{"compound": "Al₃BN₄", "space_group": "P6₃mc, no. 186", "method": "PET-OMat-S (machine-learned potential)", "orientation-averaged phonon thermal conductivity at 300 K [W/m·K]": 74.34, "κph(300 K) perpendicular to the c axis [W/m·K]": 70.83, "lattice thermal conductivity κL along c at 300 K [W/m·K]": 81.36, "average lattice thermal conductivity of the isotopically pure crystal at 300 K [W/m·K]": 74.80}
{"compound": "TaIrTe₄", "space_group": "Pmn2₁, no. 31", "system": "ultrathin sheet, 1 layer", "method": "PBE+D3(BJ)", "cleaving energy [J/m2]": 0.60}
{"compound": "SrAs", "space_group": "P-62m", "system": "gap: HSE06, wavelength: 589, thickness: 500", "method": "r²SCAN+rVV10 with independent particles and HSE06's gap", "spread of the absorption onset energy E_onset between polarisations [eV]": 0.15, "abs. coeff. (589 nm) [per μm]": 2.27, "theoretical maximum solar cell efficiency for a film 500 nm thick [%]": 6.1, "high-frequency dielectric constant ε∞ in the independent-particle approximation": 7.45}
{"compound": "KPt₂S₃", "space_group": "R-3m, no. 166", "method": "r2SCAN", "static k value": 10.6}
{"compound": "Pb2ScTaO6", "space_group": "Amm2", "method": "PBE", "reciprocal of the direction-averaged inverse hole effective mass [m₀]": 0.635}
{"compound": "α-AlF3", "space_group": "R-3c", "system": "at 2.5 GPa", "method": "PET-MAD-S 1.6+D3(BJ) (machine-learned potential)", "remark": "without LO-TO splitting", "highest Γ-point phonon frequency [1/cm]": 693}
{"compound": "ordered Mg₀.₅Zn₀.₅Cl₂", "space_group": "I-4, no. 82", "method": "HSE06", "calculated minimum vertical gap between the valence and conduction bands [eV]": 6.01}
{"compound": "Ti₃Co₃BP₂", "space_group": "P-62m, no. 189", "method": "r2SCAN", "calculated energy gap [eV]": 0.00}